formula & space group & theory & remark & formation energy from the elements [eV/atom] \\
\hline
NaFeW2O8 & P2/c & r2SCAN+U & - & -2.15 \\
V$_{2}$Ti$_{2}$O$_{7}$ & P$\bar{1}$, #2 & HSE & doubtful: the run may have ended in a false, metastable or unconverged electronic or spin state & -2.92 \\